Simulation summary

compound & symmetry & method & result \\
\hline
Ca6NiAg2 & P21/c & r²SCAN & resistivity times mean free path along worst axis 44.0 ×10⁻¹⁶ Ω m² \\
Ba$_{2}$PtSi$_{3}$ & Fmmm & r²SCAN & reflectance (450 nm) 37 %; reflectance (550 nm) 28 %; reflectance (633 nm) 35 %; reflectance (650 nm) 36 % \\
KPbBrF$_{2}$ & Cmcm & r²SCAN & electron mass (along a) 0.83 m_e; electron mass (along b) 1.1 m_e; electron mass (along c) 1.3 m_e \\
HgMn(SeO$_{4}$)$_{2}$ & C2/m & r2SCAN+U & electron density of states mass 0.47 m_e; effective density of conduction states at 300 K 8.1e+18 per cm³; distance to the next conduction band of its spin 1.36 eV; hole mass 2.4 m_e; hole density of states mass 2.6 m_e; effective density of valence states at 300 K 1.1e+20 per cm³ \\